* ZnBa2Si2O7 (C2/c, #15), La-on-Ba substitution (La_Ba): r2SCAN with HSE06 band edges (remark: further charges may be stable) unpaired electrons (charge +1) 0.00, unpaired electrons (charge 0) 1
* Cu2CdGeSe2S2 (Fmm2), Sb on Ge's site: r2SCAN with HSE06 band edges unpaired electrons (charge +1) 0.00, unpaired electrons (charge 0) 1, unpaired electrons (charge -1) 0.00
* RuAsSe (P21, #4), Se vacancy (V_Se), at (0.35, 0.88, 0.88), Wyckoff 2a: r2SCAN with HSE06 band edges (remark: further charges may be stable) unpaired electrons (charge 0) 0.00, unpaired electrons (charge -1) 1, unpaired electrons (charge -2) 2
* GaO (P41212, #92), O vacancy (V_O): r2SCAN with HSE06 band edges unpaired electrons (charge +2) 0.00, unpaired electrons (charge 0) 0.00, unpaired electrons (charge -1) 1, unpaired electrons (charge -2) 0.00